Simulation summary

## Cd2PbS3 (cadmium lead sulfide) in P-3m1
r2SCAN meta-GGA results
unit cell volume: 133.6 Å³
number of formula units Z: 1

## bcc V
DFT (PBEsol) results
volume of the conventional unit cell: 25.89 Å³
number of atoms in the cell: 2
volume per atom: 12.94 Å³

## K2BeO2 (potassium beryllium oxide) in I4/mmm
PBEsol+D3(BJ) results
unit-cell volume (Z = 2): 171.3 Å³

## La4YTe5 (lanthanum yttrium telluride) in I4/mmm
r²SCAN+rVV10 results
volume of the conventional unit cell: 655.8 Å³
number of formula units Z: 2

## KBa7In4Nb4O24 in P-43m
r2SCAN meta-GGA results
unit-cell volume: 572.4 Å³
number of atoms in the cell: 40

## Rb2Fe4O9 (rubidium iron oxide) in R-3m
r2SCAN meta-GGA results
volume of the unit cell (hexagonal axes): 730.4 Å³
number of formula units Z: 3
volume per atom: 16.23 Å³

## Sr-Pd-Pt compound Sr2PdPt in Fm-3m
DFT (PBE) results
unit cell volume: 406.7 Å³
number of formula units Z: 4

## Zr4C3 in I41/acd
r2SCAN meta-GGA results
unit-cell volume: 1682 Å³
number of formula units Z: 16
volume per atom: 15.02 Å³